We ran r²SCAN+U on VOF [P2$_{1}$, #4] and found that its elastic tensor component C$_{46}$ is -3.0 GPa.
When Sc$_{2}$TiCu [P4/mmm, #123] is calculated with r2SCAN, the elastic tensor component C$_{11}$ is 122 GPa, the elastic tensor component C$_{12}$ is 36.2 GPa, the elastic tensor component C$_{13}$ is 69.3 GPa, the elastic tensor component C$_{33}$ is 91.1 GPa, the elastic tensor component C$_{44}$ is 45.1 GPa and the elastic tensor component C$_{66}$ is 34.9 GPa.
When CeHf$_{7}$O$_{16}$ [P-1, #2] is calculated with r2SCAN, the elastic tensor component C$_{45}$ is 6.3 GPa, the elastic tensor component C$_{46}$ is -9.1 GPa and the elastic tensor component C$_{56}$ is 19.4 GPa.
When V12Si3As [Pmmm] is calculated with r2SCAN, the elastic tensor component C$_{11}$ is 322 GPa, the elastic tensor component C$_{12}$ is 146 GPa, the elastic tensor component C$_{13}$ is 155 GPa, the elastic tensor component C$_{22}$ is 323 GPa, the elastic tensor component C$_{23}$ is 146 GPa and the elastic tensor component C$_{33}$ is 336 GPa.
When BaMg2AuGe [I4mm] is calculated with r2SCAN, the elastic tensor component C$_{11}$ is 98.3 GPa, the elastic tensor component C$_{12}$ is 20.1 GPa, the elastic tensor component C$_{13}$ is 38.2 GPa, the elastic tensor component C$_{33}$ is 75.6 GPa, the elastic tensor component C$_{44}$ is 31.9 GPa and the elastic tensor component C$_{66}$ is 26.4 GPa.
When Fe5Pt6Ge [Immm] is calculated with r2SCAN, the elastic tensor component C$_{44}$ is 73.3 GPa, the elastic tensor component C$_{55}$ is 138 GPa and the elastic tensor component C$_{66}$ is 93.2 GPa.
We ran r2SCAN on AgZn$_{3}$Al [Cm, #8] and found that its elastic tensor component C$_{11}$ is 155 GPa, its elastic tensor component C$_{12}$ is 83.7 GPa, its elastic tensor component C$_{13}$ is 69.1 GPa, its elastic tensor component C$_{22}$ is 110 GPa, its elastic tensor component C$_{23}$ is 78.1 GPa and its elastic tensor component C$_{33}$ is 124 GPa.
We ran r2SCAN on Cs$_{2}$LiVO$_{4}$ [Cmc2$_{1}$, #36] and found that its elastic tensor component C$_{11}$ is 83.9 GPa, its elastic tensor component C$_{12}$ is 17.7 GPa, its elastic tensor component C$_{13}$ is 15.0 GPa, its elastic tensor component C$_{22}$ is 45.5 GPa, its elastic tensor component C$_{23}$ is 19.8 GPa and its elastic tensor component C$_{33}$ is 64.7 GPa.
When LiPbP$_{3}$O$_{9}$ [P-1, #2] is calculated with r2SCAN, the elastic tensor component C$_{24}$ is -5.2 GPa, the elastic tensor component C$_{25}$ is 0.7 GPa, the elastic tensor component C$_{26}$ is -1.2 GPa, the elastic tensor component C$_{34}$ is -6.7 GPa, the elastic tensor component C$_{35}$ is 11.1 GPa and the elastic tensor component C$_{36}$ is 3.6 GPa.
We ran r²SCAN+U on MoO$_{2}$Te [P-1, #2] and found that its elastic tensor component C$_{44}$ is 35.4 GPa, its elastic tensor component C$_{55}$ is 21.3 GPa, its elastic tensor component C$_{66}$ is 46.4 GPa, its elastic tensor component C$_{14}$ is 37.7 GPa, its elastic tensor component C$_{15}$ is -11.9 GPa and its elastic tensor component C$_{16}$ is -9.7 GPa.
We ran r2SCAN on Ba$_{2}$RuO$_{3}$ [Immm, #71] and found that its elastic tensor component C$_{11}$ is 138 GPa, its elastic tensor component C$_{12}$ is 70.4 GPa, its elastic tensor component C$_{13}$ is 89.0 GPa, its elastic tensor component C$_{22}$ is 130 GPa, its elastic tensor component C$_{23}$ is 64.8 GPa and its elastic tensor component C$_{33}$ is 169 GPa.
When TiNb$_{5}$Ru$_{10}$B$_{4}$ [P4/m, #83] is calculated with r2SCAN, the elastic tensor component C$_{11}$ is 479 GPa, the elastic tensor component C$_{12}$ is 197 GPa, the elastic tensor component C$_{13}$ is 169 GPa, the elastic tensor component C$_{33}$ is 525 GPa, the elastic tensor component C$_{44}$ is 156 GPa and the elastic tensor component C$_{66}$ is 163 GPa.
When EuI$_{2}$ [Pnma, #62] is calculated with r²SCAN+rVV10, the elastic tensor component C$_{11}$ is 36.5 GPa, the elastic tensor component C$_{12}$ is 14.0 GPa, the elastic tensor component C$_{13}$ is 13.2 GPa, the elastic tensor component C$_{22}$ is 25.9 GPa, the elastic tensor component C$_{23}$ is 12.8 GPa and the elastic tensor component C$_{33}$ is 45.5 GPa.
We ran r2SCAN on TiCo$_{2}$B$_{4}$ [Immm, #71] and found that its elastic tensor component C$_{44}$ is 232 GPa, its elastic tensor component C$_{55}$ is 210 GPa and its elastic tensor component C$_{66}$ is 208 GPa.
We ran r²SCAN+U on Cs$_{3}$MnO$_{3}$ [P-1, #2] and found that its elastic tensor component C$_{11}$ is 58.0 GPa, its elastic tensor component C$_{12}$ is 21.5 GPa, its elastic tensor component C$_{13}$ is 23.6 GPa, its elastic tensor component C$_{22}$ is 46.1 GPa, its elastic tensor component C$_{23}$ is 24.2 GPa and its elastic tensor component C$_{33}$ is 48.4 GPa.
We ran r2SCAN on TaZn$_{5}$ [Cmmm, #65] and found that its elastic tensor component C$_{11}$ is 199 GPa, its elastic tensor component C$_{12}$ is 107 GPa, its elastic tensor component C$_{13}$ is 63.6 GPa, its elastic tensor component C$_{22}$ is 170 GPa, its elastic tensor component C$_{23}$ is 92.4 GPa and its elastic tensor component C$_{33}$ is 212 GPa.
We ran r²SCAN+rVV10 on C$_{17}$H$_{17}$NO [P2$_{1}$, #4] and found that its elastic tensor component C$_{44}$ is 6.2 GPa, its elastic tensor component C$_{55}$ is 4.5 GPa, its elastic tensor component C$_{66}$ is 4.6 GPa, its elastic tensor component C$_{15}$ is -0.8 GPa, its elastic tensor component C$_{25}$ is 1.9 GPa and its elastic tensor component C$_{35}$ is 0.9 GPa.
When Sr$_{2}$Mg$_{6}$Zn [C2/m, #12] is calculated with r2SCAN, the elastic tensor component C$_{11}$ is 58.1 GPa, the elastic tensor component C$_{12}$ is 13.8 GPa, the elastic tensor component C$_{13}$ is 22.3 GPa, the elastic tensor component C$_{22}$ is 47.5 GPa, the elastic tensor component C$_{23}$ is 25.8 GPa and the elastic tensor component C$_{33}$ is 44.9 GPa.
When Cu$_{2}$AuF$_{8}$ [P-1, #2] is calculated with r²SCAN+rVV10, the elastic tensor component C$_{24}$ is 10.7 GPa, the elastic tensor component C$_{25}$ is -10.4 GPa, the elastic tensor component C$_{26}$ is 1.6 GPa, the elastic tensor component C$_{34}$ is 3.3 GPa, the elastic tensor component C$_{35}$ is -8.5 GPa and the elastic tensor component C$_{36}$ is -1.6 GPa.
When Ba$_{3}$Sr$_{2}$Ca$_{4}$Mg$_{3}$Si$_{6}$O$_{24}$ [P3, #143] is calculated with r2SCAN, the elastic tensor component C$_{11}$ is 196 GPa, the elastic tensor component C$_{12}$ is 82.0 GPa, the elastic tensor component C$_{13}$ is 49.8 GPa, the elastic tensor component C$_{33}$ is 256 GPa, the elastic tensor component C$_{44}$ is 63.4 GPa and the elastic tensor component C$_{14}$ is -1.1 GPa.
When Bi$_{2}$MgMnO$_{6}$ [P2$_{1}$/c, #14] is calculated with r²SCAN+U, the elastic tensor component C$_{44}$ is 92.0 GPa, the elastic tensor component C$_{55}$ is 83.2 GPa, the elastic tensor component C$_{66}$ is 77.1 GPa, the elastic tensor component C$_{15}$ is 3.6 GPa, the elastic tensor component C$_{25}$ is 16.5 GPa and the elastic tensor component C$_{35}$ is 13.1 GPa.
When CdSb$_{2}$O$_{6}$ [P-31m, #162] is calculated with r2SCAN, the elastic tensor component C$_{11}$ is 284 GPa, the elastic tensor component C$_{12}$ is 141 GPa, the elastic tensor component C$_{13}$ is 72.3 GPa, the elastic tensor component C$_{33}$ is 135 GPa, the elastic tensor component C$_{44}$ is 38.8 GPa and the elastic tensor component C$_{15}$ is 2.3 GPa.
We ran r2SCAN on Zr$_{6}$P$_{2}$N [C2/m, #12] and found that its elastic tensor component C$_{11}$ is 203 GPa, its elastic tensor component C$_{12}$ is 107 GPa, its elastic tensor component C$_{13}$ is 102 GPa, its elastic tensor component C$_{22}$ is 256 GPa, its elastic tensor component C$_{23}$ is 105 GPa and its elastic tensor component C$_{33}$ is 247 GPa.
When CaAg4Al2 [I4/mmm] is calculated with r2SCAN, the elastic tensor component C$_{11}$ is 127 GPa, the elastic tensor component C$_{12}$ is 84.0 GPa, the elastic tensor component C$_{13}$ is 46.4 GPa, the elastic tensor component C$_{33}$ is 174 GPa, the elastic tensor component C$_{44}$ is 25.3 GPa and the elastic tensor component C$_{66}$ is 27.2 GPa.
We ran r2SCAN on YbPdCu4 [F-43m] and found that its elastic tensor component C$_{11}$ is 189 GPa, its elastic tensor component C$_{12}$ is 93.4 GPa and its elastic tensor component C$_{44}$ is 56.0 GPa.
When Hf$_{3}$CSb [Cmcm, #63] is calculated with r2SCAN, the elastic tensor component C$_{11}$ is 260 GPa, the elastic tensor component C$_{12}$ is 105 GPa, the elastic tensor component C$_{13}$ is 103 GPa, the elastic tensor component C$_{22}$ is 185 GPa, the elastic tensor component C$_{23}$ is 121 GPa and the elastic tensor component C$_{33}$ is 301 GPa.
When ScWMoO$_{6}$ [P-31c, #163] is calculated with r²SCAN+U, the elastic tensor component C$_{11}$ is 358 GPa, the elastic tensor component C$_{12}$ is 161 GPa, the elastic tensor component C$_{13}$ is 126 GPa, the elastic tensor component C$_{33}$ is 203 GPa, the elastic tensor component C$_{44}$ is 117 GPa and the elastic tensor component C$_{15}$ is 19.9 GPa.
When HfAgGe [I4/mmm, #139] is calculated with r2SCAN, the elastic tensor component C$_{11}$ is 206 GPa, the elastic tensor component C$_{12}$ is 127 GPa, the elastic tensor component C$_{13}$ is 70.2 GPa, the elastic tensor component C$_{33}$ is 219 GPa, the elastic tensor component C$_{44}$ is 49.3 GPa and the elastic tensor component C$_{66}$ is 123 GPa.
When Ba$_{2}$GeO$_{2}$Te$_{2}$ [P2$_{1}$/m, #11] is calculated with r²SCAN+rVV10, the elastic tensor component C$_{11}$ is 61.3 GPa, the elastic tensor component C$_{12}$ is 28.7 GPa, the elastic tensor component C$_{13}$ is 24.4 GPa, the elastic tensor component C$_{22}$ is 91.3 GPa, the elastic tensor component C$_{23}$ is 16.3 GPa and the elastic tensor component C$_{33}$ is 75.5 GPa.
When SrCu$_{9}$Si$_{4}$ [I4/mcm, #140] is calculated with r2SCAN, the elastic tensor component C$_{11}$ is 227 GPa, the elastic tensor component C$_{12}$ is 107 GPa, the elastic tensor component C$_{13}$ is 72.9 GPa, the elastic tensor component C$_{33}$ is 262 GPa, the elastic tensor component C$_{44}$ is 77.0 GPa and the elastic tensor component C$_{66}$ is 83.7 GPa.
When monoclinic ZrO2 [P21/c] is calculated with r2SCAN, the elastic tensor component C$_{46}$ is -9.9 GPa.
When Y(SeO4)F [C2/m] is calculated with r2SCAN, the elastic tensor component C$_{11}$ is 122 GPa, the elastic tensor component C$_{12}$ is 27.5 GPa, the elastic tensor component C$_{13}$ is 53.1 GPa, the elastic tensor component C$_{22}$ is 183 GPa, the elastic tensor component C$_{23}$ is 33.6 GPa and the elastic tensor component C$_{33}$ is 149 GPa.